Simulation summary

| formula | symmetry | functional | result |
|---|---|---|---|
| MgSc2H2 | I4/mmm | r2SCAN meta-GGA | reflectivity at 450 nm 50 %; reflectivity at 550 nm 60 %; reflectivity at 633 nm 61 %; reflectivity at 650 nm 61 % |
| Pu3PaRb3S8 | R-3m | r2SCAN+rVV10 | magnetic moment per atom 1.07 μB/atom |
| ScTa3C4 | Pm-3m | r2SCAN meta-GGA | magnetic moment per atom 0.00 μB/atom |
| AuNi4Gd | F-43m | r2SCAN meta-GGA | magnetic moment per atom 0.93 μB/atom |